Computed values

r²SCAN+U run on strontium cobalt plutonium oxide (SrCoPuO6) (No. 163) finished: size of the spin moment per plutonium atom with spin-orbit interaction included = 1.09 Bohr magnetons, net spin moment μS from a spin-orbit calculation = 0.96 μB per formula unit
r²SCAN+U+rVV10 run on MnCs2I2Br4 (No. 139) finished: size of the spin moment per manganese atom with spin-orbit interaction included = 3.89 Bohr magnetons, size of the spin moment per iodine atom with spin-orbit interaction included = 0.25 Bohr magnetons, net spin moment μS from a spin-orbit calculation = 3.10 μB per formula unit
r2SCAN meta-GGA run on mercury chromium selenide (HgCr5Se8) (No. 12) finished: size of the spin moment per chromium atom with spin-orbit interaction included = 2.90 Bohr magnetons, size of the spin moment per selenium atom with spin-orbit interaction included = 0.18 Bohr magnetons, net spin moment μS from a spin-orbit calculation = 14.05 μB per formula unit
r²SCAN+U+rVV10 run on K2TlMoCl8 (P2/m) finished: size of the spin moment per molybdenum atom with spin-orbit interaction included = 2.10 Bohr magnetons
r²SCAN+rVV10 run on cesium sodium plutonium bromide (Cs2NaPuBr6) (No. 225) finished: size of the spin moment per plutonium atom with spin-orbit interaction included = 4.61 Bohr magnetons
r2SCAN meta-GGA run on intermetallic Y6Fe2Sn (No. 71) finished: size of the spin moment per yttrium atom with spin-orbit interaction included = 0.19 Bohr magnetons, net spin moment μS from a spin-orbit calculation = 1.77 μB per formula unit
r2SCAN meta-GGA run on RaLa2CoS5 (I4/mcm) finished: size of the spin moment per cobalt atom with spin-orbit interaction included = 2.28 Bohr magnetons
r²SCAN+U run on actinium cobalt oxide (Ac3CoO6) (No. 36) finished: size of the spin moment per cobalt atom with spin-orbit interaction included = 2.79 Bohr magnetons, net spin moment μS from a spin-orbit calculation = 3.99 μB per formula unit